Calculations on the ScPd2Ga–In2AsP (110) interface with r²SCAN yield an interface energy per unit area of 0.15 J/m².
Calculations on Tb2Rh3Ge5 (Ibam) with r²SCAN yield an electron occupation of the 4p subshell per germanium atom of 2.7 and an occupied Ge 4p band center relative to the Fermi level of -3.69 eV.
Calculations on cubic NaCu6O8 (Fm-3m, #225) with r²SCAN yield a max. atomic moment of 0.32 μB, a net magnetization of 0.19 T, an absolute DOS spin polarization at E_F of 68 % and a min(E_non-FM) − E_FM of 5 meV per magnetic atom.
With GGA-PBEsol, we obtain for orthorhombic Zr2VB4 (Immm, #71) (-2.4% isotropic strain within the (001) plane) a density of states within about 0.2 eV of the Fermi energy of 0.404 states/eV per atom, an elastic strain energy of 16.00 meV/atom and an average in-plane normal stress (+ tensile, − compressive) of -9.742 GPa.
Calculations on monoclinic Ag2In3Sn4 (C2/m, #12) with r²SCAN yield an interband ε_2 at 3 eV of 8.9 and an interband ε_2 at 5 eV of 2.6.
With r²SCAN, we obtain for the orthorhombic LuCu2(101) surface (Imma, #74) (terminated by 2 Cu over Lu) a tensile surface stress τ averaged over in-plane directions of 0.0 N/m.
Calculations on UTeO6 (P21/c) with r²SCAN yield a single-crystal elastic constant C44 of 33.6 GPa, a single-crystal elastic constant C55 of 37.8 GPa, a single-crystal elastic constant C66 of 127 GPa, a single-crystal elastic constant C15 of 2.6 GPa, a single-crystal elastic constant C25 of 2.0 GPa and a single-crystal elastic constant C35 of -3.4 GPa.
With HSE, we obtain for triclinic Cs2PbO2 (P-1, #2) a calculated lowest direct bandgap of 2.701 eV.
With r2SCAN with HSE06 band edges, we obtain for K on the Ba site in rhombohedral BaSnF6 (R-3, #148) (in the growth limit that most favours this defect) (remark: further charges may be stable) a defect formation energy at mid-gap of -0.53 eV.
Calculations on tetragonal Mg3Sn5 (P4/mmm, #123) with r²SCAN yield a mean Bader charge on magnesium atoms of 1.46 e and a mean Bader charge on tin atoms of -0.88 e.
With r²SCAN, we obtain for tetragonal SrCuIn6 (P4/mmm, #123) a d_NN(In–In) of 2.75 angstrom, a minimum Cu–In interatomic distance of 2.81 angstrom and a minimum Sr–In interatomic distance of 3.65 angstrom.
Calculations on rhombohedral Ti4Ir2Co (R-3m, #166) with PET-OMat-S (machine-learned potential) yield an incompressibility of 169 GPa.
With r²SCAN, we obtain for orthorhombic TiFeSn (Pnma, #62) a plasma frequency ω_p of 1.96 eV, an rms Fermi velocity ⟨v_F²⟩^(1/2) of 2.37 ×10⁵ m/s, a ρ_0λ product of 37.7 ×10⁻¹⁶ Ω m², a minimum unscreened plasma frequency of 1.87 eV, a largest intraband plasma frequency of 2.09 eV and a resistivity scaling figure of merit ρλ for the best axis of 33.4 ×10⁻¹⁶ Ω m².
With PBE0, we obtain for a pair made of Ga on the Hf site and La on the Zr site in HfZrO4 (Pc, #7) (ordered alloy structure) (remark: the host may rearrange around Ga_Hf–La_Zr(0)) a (0/−2) CTL above the VBM of 1.87 eV.
Calculations on hexagonal NbCoIr (P63/mmc, #194) with r²SCAN (remark: With all its spins parallel, the crystal lies 16 meV per spin above this order in r2SCAN, which is far less than in the model. So its spins don't follow the model, and none of these values can be relied on) yield a MFA critical temperature T_c of 248 K, a magnon bandwidth of 283 meV and a largest spin-wave velocity of 35 km s⁻¹.
Calculations on R-3m RbNdS2(10-14) on F-43m CdTe(110) with r2SCAN+rVV10 with HSE06 band edges (remark: 4f levels left out) yield a valence-band offset (RbNdS2 minus CdTe) of -0.983 eV and a conduction-band offset (RbNdS2 minus CdTe) of 0.802 eV.